Formula & Space group & Method & Calculated energy gap [eV] \\
\hline
C₉H₁₃CuIN₉S₃ & No. 2 & HSE06 & 2.48 \\